DFT results

CuZr₃C (Cmcm) | r2SCAN meta-GGA | ε_2^inter(0.5 eV) 55 | ε_2^inter(0.75 eV) 40 | ε_2^inter(1 eV) 34 | ε_2^inter(1.25 eV) 32 | ε_2^inter(1.5 eV) 26 | ε_2^inter(2 eV) 13
Sc2Zn16Si (R3m) | r2SCAN meta-GGA | ε_2^inter(3 eV) 26 | ε_2^inter(5 eV) 5.5
CaIr2Ga5 (Immm) | r2SCAN meta-GGA | ε_2^inter(0.5 eV) 48 | ε_2^inter(0.75 eV) 43 | ε_2^inter(1 eV) 40 | ε_2^inter(1.25 eV) 29 | ε_2^inter(1.5 eV) 23 | ε_2^inter(2 eV) 16
Ga₃Pd₄Mg (R3) | r2SCAN meta-GGA | ε_2^inter(3 eV) 10 | ε_2^inter(5 eV) 6.5
SnV₆As (Pm3̄) | r2SCAN meta-GGA | ε_2^inter(3 eV) 21 | ε_2^inter(5 eV) 8.7
Zn₂IrRh (Cm) | r2SCAN meta-GGA | ε_2^inter(0.5 eV) 39 | ε_2^inter(0.75 eV) 38 | ε_2^inter(1 eV) 34 | ε_2^inter(1.25 eV) 35 | ε_2^inter(1.5 eV) 33 | ε_2^inter(2 eV) 27
Zn₃Pd₂Y₃ (P6̄2m) | r2SCAN meta-GGA | ε_2^inter(0.5 eV) 104 | ε_2^inter(0.75 eV) 73 | ε_2^inter(1 eV) 42 | ε_2^inter(1.25 eV) 29 | ε_2^inter(1.5 eV) 18 | ε_2^inter(2 eV) 12
CaLaNiCu (Amm2) | r2SCAN meta-GGA | ε_2^inter(3 eV) 9.9 | ε_2^inter(5 eV) 3.8
In₃PtRh₂Y₃ (P6̄2m) | r2SCAN meta-GGA | ε_2^inter(3 eV) 13 | ε_2^inter(5 eV) 6.9
Al₆IrGe₂ (P6̄2m) | r2SCAN meta-GGA | ε_2^inter(0.5 eV) 19 | ε_2^inter(0.75 eV) 34 | ε_2^inter(1 eV) 33 | ε_2^inter(1.25 eV) 21 | ε_2^inter(1.5 eV) 22 | ε_2^inter(2 eV) 36
Ir₂RuLa₄ (C2/m) | r2SCAN meta-GGA | ε_2^inter(3 eV) 18 | ε_2^inter(5 eV) 9.3
PtRu₂Sc₈ (Imm2) | r2SCAN meta-GGA | ε_2^inter(0.5 eV) 50 | ε_2^inter(0.75 eV) 25 | ε_2^inter(1 eV) 15 | ε_2^inter(1.25 eV) 22 | ε_2^inter(1.5 eV) 27 | ε_2^inter(2 eV) 19
Pd3CuGa2 (Ibam) | r2SCAN meta-GGA | ε_2^inter(0.5 eV) 49 | ε_2^inter(0.75 eV) 16 | ε_2^inter(1 eV) 8.5 | ε_2^inter(1.25 eV) 15 | ε_2^inter(1.5 eV) 27 | ε_2^inter(2 eV) 22
In₂Cu₃La (Cmmm) | r2SCAN meta-GGA | ε_2^inter(3 eV) 9.7 | ε_2^inter(5 eV) 7.8
PtNi₃La₂As₄ (P4̄m2) | r2SCAN meta-GGA | ε_2^inter(3 eV) 11 | ε_2^inter(5 eV) 8.4
ω-iron (P6/mmm) | r2SCAN meta-GGA | ε_2^inter(0.5 eV) 29 | ε_2^inter(0.75 eV) 30 | ε_2^inter(1 eV) 17 | ε_2^inter(1.25 eV) 15 | ε_2^inter(1.5 eV) 15 | ε_2^inter(2 eV) 21
Al₃Sc₂Y₃ (Immm) | r2SCAN meta-GGA | ε_2^inter(3 eV) 15 | ε_2^inter(5 eV) 5.1
AlAuLa₄ (P2₁/m) | r2SCAN meta-GGA | ε_2^inter(3 eV) 8.9 | ε_2^inter(5 eV) 5.4
AlZn₃Pd₂ (C2/c) | r2SCAN meta-GGA | ε_2^inter(0.5 eV) 61 | ε_2^inter(0.75 eV) 34 | ε_2^inter(1 eV) 24 | ε_2^inter(1.25 eV) 28 | ε_2^inter(1.5 eV) 20 | ε_2^inter(2 eV) 13
BiHf₃ (Cmcm) | r2SCAN meta-GGA | ε_2^inter(0.5 eV) 51 | ε_2^inter(0.75 eV) 37 | ε_2^inter(1 eV) 32 | ε_2^inter(1.25 eV) 27 | ε_2^inter(1.5 eV) 24 | ε_2^inter(2 eV) 22
AlNbTiC (P6₃mc) | r2SCAN meta-GGA | ε_2^inter(3 eV) 17 | ε_2^inter(5 eV) 17
CrVNb (Imma) | r2SCAN meta-GGA | ε_2^inter(0.5 eV) 24 | ε_2^inter(0.75 eV) 30 | ε_2^inter(1 eV) 44 | ε_2^inter(1.25 eV) 44 | ε_2^inter(1.5 eV) 42 | ε_2^inter(2 eV) 40
AlGaRh₄Fe₂ (P4/mmm) | r2SCAN meta-GGA | ε_2^inter(3 eV) 22 | ε_2^inter(5 eV) 6.1
Au₆ZrSc (Pmm2) | r2SCAN meta-GGA | ε_2^inter(3 eV) 11 | ε_2^inter(5 eV) 11